{"formula": "BaBeSiO4", "sg": "Cm", "case": "holes", "xc": "r2SCAN + spin-orbit coupling", "S (900 K, doping 1e+18 cm⁻³) [uV/K]": 807, "S (900 K, doping 1e+19 cm⁻³) [uV/K]": 608, "S (900 K, doping 1e+20 cm⁻³) [uV/K]": 410, "S (900 K, doping 1e+21 cm⁻³) [uV/K]": 215}
{"formula": "TiGeO₄", "sg": "P2₁/c, #14", "case": "valence-band holes", "xc": "r2SCAN + spin-orbit coupling", "S (900 K, doping 1e+18 cm⁻³) [uV/K]": 704, "S (900 K, doping 1e+19 cm⁻³) [uV/K]": 505, "S (900 K, doping 1e+20 cm⁻³) [uV/K]": 309, "S (900 K, doping 1e+21 cm⁻³) [uV/K]": 133}